When an Ag interstitial in wurtzite zinc oxide is calculated with the study of a defect (r²SCAN, against HSE06's band edges), the mid-gap defect formation energy in the most favourable chemical-potential limit is 3.11 eV and the midgap interstitial formation energy E_form relative to the elemental phase is 3.11 eV.

When a Ni interstitial in X2-scandium oxyorthosilicate is calculated with the study of a defect (r²SCAN, against HSE06's band edges), the mid-gap defect formation energy in the most favourable chemical-potential limit is 2.19 eV and the midgap interstitial formation energy E_form relative to the elemental phase is 2.19 eV.

When a Ni interstitial in beta-iron tetraphosphide is calculated with the study of a defect (r²SCAN, against HSE06's band edges), the mid-gap defect formation energy in the most favourable chemical-potential limit is 2.14 eV and the midgap interstitial formation energy E_form relative to the elemental phase is 1.14 eV.

When interstitial Cu in In2(CN2)3 [R-3c] is calculated with the study of a defect (r²SCAN, against HSE06's band edges), the mid-gap defect formation energy in the most favourable chemical-potential limit is 0.96 eV and the midgap interstitial formation energy E_form relative to the elemental phase is 0.96 eV.

We ran the study of a defect (r²SCAN+rVV10, against HSE06's band edges) on Ni replacing Cu in Cu2InAlTe4 [I-4] and found that its mid-gap defect formation energy in the most favourable chemical-potential limit is 0.71 eV.

When Na replacing Sr in tetragonal double perovskite Sr2GaSbO6 is calculated with the study of a defect (r²SCAN, against HSE06's band edges, with one trapped carrier's self-interaction removed), the mid-gap defect formation energy in the most favourable chemical-potential limit is 1.36 eV.

When interstitial H in BeGeP2 [I-42d] is calculated with the study of a defect (r²SCAN, against HSE06's band edges), the mid-gap defect formation energy in the most favourable chemical-potential limit is 1.91 eV.

We ran the study of a defect (r²SCAN+rVV10, against HSE06's band edges) on interstitial H in AsTeSe [C2/m] and found that its mid-gap defect formation energy in the most favourable chemical-potential limit is 1.08 eV.